Task: estimate the r²SCAN result for BaSrRu2O8 (R-3).
Answer: bulk-to-shear modulus ratio 3.06, longitudinal sound velocity 3.69 km/s, transverse wave speed c_T 1.76 km/s, mean acoustic wave velocity 1.98 km/s, Θ_D 233 K and theoretical minimum κ_L 0.62 W/(m K)

Q: What does r²SCAN give for NbRu2Ir (P4/mmm)?
A: The single-crystal elastic constant C11 is 440 GPa, the single-crystal elastic constant C12 is 241 GPa, the single-crystal elastic constant C13 is 242 GPa, the single-crystal elastic constant C33 is 423 GPa, the single-crystal elastic constant C44 is 221 GPa and the single-crystal elastic constant C66 is 212 GPa.

Q: What does r²SCAN give for Sc4Cu3Zn (Pmmm)?
A: The scandium 3d density of states at the Fermi energy per eV per scandium atom is 0.84, the copper 3d density of states at the Fermi energy per eV per copper atom is 0.10 and the zinc 3d density of states at the Fermi energy per eV per zinc atom is 0.017.

Task: estimate the rVV10 result for a 2D sheet of AsSe2 (C2/m) (thickness of 3 layers).
Answer: cleavage energy 0.5 J/m2

Task: estimate the r2SCAN+rVV10 result for LiMg2Al9Sb8Te4 (I222).
Answer: cell volume per atom 30 Å^3/atom

Q: What does AM05 give for W2Al2S3O5 (P1)?
A: The cell volume per atom is 13 Å^3/atom.

Task: estimate the r²SCAN result for Pb3SSe2 (P-3m1) (+1.5% biaxial strain parallel to (0001), zero out-of-plane strain).
Answer: energy relative to the unstrained structure 4.500 meV per atom and half-trace of the in-plane stress tensor (compression negative) 1.688 GPa

Q: What does r²SCAN give for Sc3InO6 (R3)?
A: The heat of formation is -3.3 eV atom⁻¹.